Computed values

Rb₂VCl₃F [Immm] by r2SCAN+D3(BJ) (remark: not the ground state) -> magnetic moment 0.43 Bohr magnetons per atom